{"formula": "Sc3CoIn2", "sg": "#123", "xc": "LDA", "density of electronic states g(E) within roughly 0.2 eV on either side of the Fermi level [states/eV per atom]": 0.763, "maximum spin magnetic moment on a single atom [μB]": 0.255}
{"formula": "ZrTeFI", "sg": "#160", "xc": "HSE06+D3(BJ)", "calculated smallest direct gap [eV]": 1.283, "direction-averaged hole mass m_h (harmonic mean) [m_0]": 0.847}
{"formula": "HfTi2Pd4Sb4", "sg": "#121", "case": "(0 0 1) surface, terminated by half a layer of Pd over HfSb2", "xc": "r²SCAN", "work function φ [eV]": 4.30}
{"formula": "CaBiSbO6", "sg": "#163", "case": "calculated at 600 K", "xc": "r²SCAN", "κ_L [W/mK]": 3.5, "lattice thermal conductivity κ_pure of isotopically pure material [W/mK]": 3.6, "lattice thermal conductivity of a polycrystal with 100 nm grains [W/mK]": 2.8, "thermal diffusivity α (lattice only) [mm²/s]": 1.3, "isochoric heat capacity Cv [MJ/(m³ K)]": 2.74, "heat-capacity-weighted anharmonic linewidth (% of frequency)": 2.7}
{"formula": "2D heterostructure CF/GeS", "xc": "r2SCAN+rVV10 with HSE06 band edges", "CBO (top layer − the bottom layer) [eV]": -0.957}
{"formula": "Ag4Zn3", "sg": "#191", "xc": "r²SCAN", "interband contribution to ε_2 at 3 eV": 6.5, "interband contribution to ε_2 at 5 eV": 3.4}
{"formula": "MgTi4V7O16", "sg": "#166", "xc": "r2SCAN+U", "magnetisation μ₀M with spins free to rotate [T]": 0.00, "net magnetic moment per magnetic atom with unconstrained spin directions [μB]": 0.00}
{"formula": "Ba5Zn4Ga", "sg": "P4/mmm", "xc": "r²SCAN", "electron occupation of the 4p subshell per gallium atom": 2.7, "band center ε_4p − E_F of occupied Ga states [eV]": -0.90}
{"formula": "WAl12", "sg": "Im-3", "xc": "PBEsol with spin–orbit coupling", "electron–phonon mass-enhancement parameter λ": 0.31, "Σλ_ν/λ for the three lowest phonon branches (ν = 1–3) [%]": 14, "SC transition temperature (Tc) [K]": 0.00, "anisotropic superconducting transition temperature [K]": 0.00, "phonon-enhanced Sommerfeld coefficient [mJ/(K² mol of formula units)]": 12, "spin-summed Fermi-level DOS [per eV per atom]": 0.30}
{"formula": "Hg2CdZnS4", "sg": "#121", "xc": "r2SCAN shifted to the HSE06 gap", "calculated absorption onset relative to the band gap [eV]": 0.03, "absorption threshold for vertical transitions at α = 10 μm⁻¹ [eV]": 2.67, "589 nm absorption coefficient due to k-conserving transitions [per μm]": 6.8, "ideal solar cell efficiency for a 0.5 μm thick absorber with direct absorption only [%]": 31.9}
{"formula": "ScAgGe2", "sg": "#129", "xc": "GGA-PBEsol", "enthalpy of formation [eV per atom]": -0.43}
{"formula": "GaRuF6", "sg": "#148", "xc": "r²SCAN", "root mean square atomic displacement (Ga, ∥ c, 298 K) [Å]": 0.073, "root-mean-square displacement of gallium perpendicular to the c axis at 298 K [Å]": 0.077, "root mean square atomic displacement (Ru, ∥ c, 298 K) [Å]": 0.068, "root-mean-square displacement of ruthenium perpendicular to the c axis at 298 K [Å]": 0.071, "root mean square atomic displacement (F, ∥ c, 298 K) [Å]": 0.105, "root-mean-square displacement of fluorine perpendicular to the c axis at 298 K [Å]": 0.100}
{"formula": "Ca2PdZn3Al4", "sg": "#115", "xc": "r²SCAN", "V_zz(Ca) [×10²¹ V/m²]": 0.76, "quadrupole asymmetry parameter for calcium": 0.60, "size of the Ca NMR quadrupolar coupling C_Q [MHz]": 0.755, "highest-frequency Ca NQR line [MHz]": 0.156, "V_zz(Pd) [×10²¹ V/m²]": -1.88, "quadrupole asymmetry parameter for palladium": 0.00}
{"formula": "CeGd3S6", "sg": "#11", "xc": "r²SCAN", "maximum local spin magnetic moment μ_spin within a sphere [μB]": 6.97}
{"formula": "Li2PdH4", "sg": "#139", "xc": "r²SCAN", "first-neighbor distance r(Pd–H) [Å]": 1.63, "first-neighbor distance r(Li–H) [Å]": 2.22}
{"formula": "Li3TiV3O8", "sg": "#12", "xc": "HSE", "calculated energy gap [eV]": 2.25}